First-principles data

Compound & Symmetry & Method & Reflectance at a wavelength of 450 nm [%] & Reflectance at a wavelength of 550 nm [%] & Reflectance at a wavelength of 633 nm [%] & Reflectance at a wavelength of 650 nm [%] \\
\hline
CaPd9Sb2 & P4/mmm & r2SCAN meta-GGA & 60 & 61 & 61 & 62 \\
Pd2TiAl & P4/mmm & r2SCAN meta-GGA & 42 & 45 & 52 & 53 \\
SrZn₂ & P6/mmm & r2SCAN meta-GGA & 64 & 65 & 71 & 74 \\
YRhPtZn & F-43m & r2SCAN meta-GGA & 48 & 54 & 57 & 58 \\
Y₃Zn₄Ga₄ & Immm & r2SCAN meta-GGA & 58 & 55 & 53 & 53 \\
La₃Au₄Si₄ & Immm & r2SCAN meta-GGA & 43 & 47 & 47 & 47 \\
EuPdP & P6₃/mmc & r2SCAN meta-GGA & 42 & 44 & 46 & 47 \\
Ba₂LaReO₆ & Fm-3m & r2SCAN meta-GGA & 17 & 14 & 12 & 12 \\